First-principles data

compound & space group & case & measured & method & calculated energy band gap [eV] \\
\hline
rocksalt potassium iodide & - & - & band gap 6.2 eV (B1 (NaCl-type)) & HSE06@PBE & 4.91 \\
orthorhombic AlCuTi & Amm2 & nonmagnetic calculation & - & DFT-r2SCAN & 0.00 \\